Simulation summary

Q: What does HSE06+D3 give for B<sub>2</sub>ClBr<sub>5</sub> (#6)?
A: The maximum first-shell B–neighbour separation r<sub>max</sub> is 1.897 angstrom.

Q: What does PBEsol give for Mn<sub>3</sub>AlB<sub>4</sub> (#47)?
A: The maximum first-shell B–neighbour separation r<sub>max</sub> is 1.729 angstrom.